Simulation summary

We ran r²SCAN on Li3Pd4Bi (space group Pmma) and found that its cell volume is 244.3 Å³, its number of atoms in the cell is 16 and its volume per atom is 15.27 Å³.
When LuSF (space group P4/nmm) is calculated with HSE, the unit-cell volume (6 atoms) is 92.72 Å³ and the volume per atom is 15.45 Å³.
We ran PBE+D3(BJ) on SbNbF₈ (space group C2/m, no. 12) and found that its unit-cell volume (Z = 2) is 299.2 Å³.
We ran HSE on Ag₂ZnGeTe₄ (space group I4̄2m, no. 121) and found that its unit cell volume (16 atoms) is 493.7 Å³ and its volume per atom is 30.85 Å³.
When Ti₂CrIr₂NiGa₂ (space group P4̄m2, no. 115) is calculated with LDA, the unit cell volume (Z = 1) is 104.6 Å³.
When ordered W₀.₂₅Mo₀.₇₅SSe (space group P3m1, no. 156) is calculated with GFN1-xTB (tight binding) (remark: doubtful: it relaxed to a cell whose proportions differ from the given one's by over 8%), the volume of the conventional unit cell is 223.1 Å³ and the number of atoms in the cell is 12.
When PmInSe₂ (space group R3̄m, no. 166) is calculated with r²SCAN, the volume of the conventional unit cell (hexagonal axes) is 360.2 Å³ and the number of atoms in the cell is 12.
When Ba₁₅AgW₇ReO₄₀ (space group Cm, no. 8) is calculated with HSE, the conventional cell volume (Z = 2) is 1957 Å³.